Computed values

Formula, Symmetry, Theory, Result
RbAcSnSe3, P21/m, r2SCAN+rVV10, minimum Sn–Se interatomic distance 2.64 Å; minimum Ac–Se interatomic distance 3.06 Å; minimum Rb–Se interatomic distance 3.45 Å
Ti₂Ir₆B, Fm-3m, r2SCAN meta-GGA, minimum Ir–B interatomic distance 2.04 Å; minimum Ti–Ir interatomic distance 2.79 Å
K₂PaUSe₄, P2/m, r2SCAN+rVV10, minimum Pa–Se interatomic distance 2.91 Å; minimum U–Se interatomic distance 2.95 Å; minimum K–Se interatomic distance 3.25 Å
Y2Ag3AuAl4, P-4m2, r2SCAN meta-GGA, minimum Ag–Al interatomic distance 2.48 Å; minimum Au–Al interatomic distance 2.57 Å; minimum Y–Ag interatomic distance 3.27 Å
O3-NaVS2, R-3m, r2SCAN meta-GGA, minimum V–S interatomic distance 2.47 Å; minimum Na–S interatomic distance 2.82 Å
RbBaScSi3O9, P21/c, r2SCAN meta-GGA, minimum Si–O interatomic distance 1.59 Å; minimum Sc–O interatomic distance 2.05 Å; minimum Ba–O interatomic distance 2.65 Å; minimum Rb–O interatomic distance 2.98 Å
Cs₃RbTl₂F₉, P-3m1, r2SCAN meta-GGA, minimum Tl–F interatomic distance 2.20 Å; minimum Rb–F interatomic distance 2.63 Å; minimum Cs–F interatomic distance 3.30 Å
Sr₂Rh₃ZnSn₄, P-4m2, r2SCAN meta-GGA, minimum Rh–Sn interatomic distance 2.63 Å; minimum Zn–Sn interatomic distance 2.69 Å; minimum Sr–Sn interatomic distance 3.47 Å